Computed values

compound & theory & remark & result \\
\hline
Zn(0001) on Hf-terminated HfB$_{2}$(0001) & r²SCAN+rVV10 & - & work of separation 3.37 J/m²; work of adhesion (at most twice the metal's surface energy) 1.15 J/m²; contact angle 0 degrees; spacing 2.19 Å \\
hexagonal WC(10$\bar{1}$1) grown on rhombohedral GeSb$_{2}$Te$_{4}$(0001) & r²SCAN+rVV10 & this method failed a lab check: work of separation & work of separation 1.40 J/m² \\
tetragonal BaTiO$_{3}$(110) grown on cubic antiperovskite Ca$_{3}$PN(110) & r²SCAN+rVV10 & - & work of separation 0.87 J/m²; shortest distance across 2.20 Å; interface dipole 1.29 eV \\
Ir(001) on layered boron nitride-type BN(0001) & r²SCAN+rVV10 & this method failed its lab check & work of separation 0.55 J/m²; work of adhesion (at most twice the metal's surface energy) 0.55 J/m²; contact angle 148 degrees \\
hexagonal In$_{2}$Se$_{3}$(10$\bar{1}$0) grown on hexagonal MoTe$_{2}$(0001) & r²SCAN+rVV10 & - & work of separation 0.187 J/m²; shortest distance across 3.57 Å; interface dipole 0.291 eV \\
zinc-blende AlSb(100) grown on stannite Cu$_{2}$CdSnTe$_{4}$(001) & r²SCAN+rVV10 & - & work of separation 1.15 J/m²; shortest distance across 2.53 Å; interface dipole 0.87 eV \\
orthorhombic Ca$_{2}$Si(001) grown on cubic K$_{2}$Pt(111) & r²SCAN+rVV10 & - & work of separation 0.85 J/m²; shortest distance across 2.82 Å; interface dipole 1.41 eV \\
NiAl(110) on ReB$_{2}$(10$\bar{1}$0) & r²SCAN+rVV10 & - & work of separation 3.86 J/m²; work of adhesion (at most twice the metal's surface energy) 3.86 J/m²; spacing 1.89 Å \\
cubic Gd$_{2}$O$_{3}$(110) grown on rhombohedral CaCN$_{2}$(01$\bar{1}$2) & r²SCAN+rVV10 & - & work of separation 1.55 J/m²; shortest distance across 2.32 Å; interface dipole -1.33 eV \\
Fd-3m Ti2C(100) on Fm-3m TiN(100) & r²SCAN+rVV10 & - & work of separation 4.33 J/m²; shortest distance across 2.04 Å; contact potential 1.15 eV \\
tetragonal FePt(100) grown on rhombohedral CdCN$_{2}$(01$\bar{1}$2) & r²SCAN+rVV10 & this method failed a lab check: work of separation & work of separation 1.49 J/m² \\
tetragonal BaNb$_{4}$O$_{6}$(001) grown on fcc Au(111), fit 4 & r²SCAN+rVV10 & - & work of separation 1.26 J/m²; shortest distance across 3.19 Å; contact potential -4.09 eV \\
Au(111) on PdCoO$_{2}$(01$\bar{1}$2) & r²SCAN+rVV10 & - & work of separation 1.44 J/m²; work of adhesion (at most twice the metal's surface energy) 1.44 J/m²; contact angle 80 degrees; spacing 2.10 Å \\
α-Ti$_{3}$AlC$_{2}$(0001) grown on monoclinic Cu$_{2}$GeSe$_{3}$(010) & r²SCAN+rVV10 & this method failed a lab check: work of separation & work of separation 3.41 J/m² \\
cubic ZnSe(110) grown on orthorhombic RbO(011) & r²SCAN+rVV10 & - & work of separation 0.20 J/m²; shortest distance across 3.36 Å; interface dipole 1.70 eV \\
CuAu(101) on Ti-terminated Ti$_{2}$SnC(0001) & r²SCAN+rVV10 & - & work of separation 4.03 J/m²; work of adhesion (at most twice the metal's surface energy) 2.81 J/m²; contact angle 0 degrees; spacing 2.32 Å \\
hexagonal K$_{3}$Bi(10$\bar{1}$1) grown on rock-salt NiO(100) & r²SCAN+rVV10 & - & work of separation 0.55 J/m²; shortest distance across 2.66 Å; interface dipole -1.76 eV \\
cubic NaBr(100) grown on antiperovskite Na$_{3}$OCl(100) & r²SCAN+rVV10 & - & work of separation 0.366 J/m²; shortest distance across 2.31 Å; interface dipole 0.752 eV \\
hexagonal LiO(0001) grown on antifluorite Li$_{2}$O(111) & r²SCAN+rVV10 & - & work of separation 1.11 J/m²; shortest distance across 1.85 Å; interface dipole -0.666 eV \\
cubic Ca$_{3}$SnO(110) grown on trigonal Se(10$\bar{1}$0) & r²SCAN+rVV10 & - & work of separation 1.94 J/m²; shortest distance across 2.59 Å \\
tetragonal RbAgO(100) grown on hexagonal WSe$_{2}$(0001) & r²SCAN+rVV10 & - & work of separation 0.160 J/m²; shortest distance across 3.34 Å; interface dipole -0.812 eV \\
cubic ScN(100) grown on cubic Lu$_{2}$O$_{3}$(100) & r²SCAN+rVV10 & - & work of separation 1.27 J/m²; shortest distance across 2.01 Å; interface dipole 0.288 eV \\
trigonal GeO$_{2}$(10$\bar{1}$0) grown on orthorhombic Ta$_{3}$N$_{5}$(110) & r²SCAN+rVV10 & - & work of separation 2.18 J/m²; shortest distance across 1.82 Å; interface dipole 0.820 eV \\
α-Pt$_{2}$Si(100) grown on cubic NiMnSb(100) & r²SCAN+rVV10 & - & work of separation 2.87 J/m²; shortest distance across 2.18 Å; contact potential 1.45 eV \\